Within HSE, K4Zr5O12 (potassium zirconium oxide) in P-3m1 is found to have an electronic dielectric constant of 3.63, a refractive index n of 1.90, a n_max − n_min of 0.028, an electronic zero-frequency reflectivity R(0) of 0.097 and an electronic dipole polarizability of 34.3 Å³ per formula unit.
Ba3Fe2TiO9 (barium iron titanium oxide) in P6_3mc was studied in r²SCAN+U and HSE06, where its electronic dielectric constant equals 6.23, its ionic permittivity equals 24.6, its refractive index n equals 2.50, its n_max − n_min equals 0.058, its electronic zero-frequency reflectivity R(0) equals 0.183 and its electronic dipole polarizability equals 29.7 Å³ per formula unit.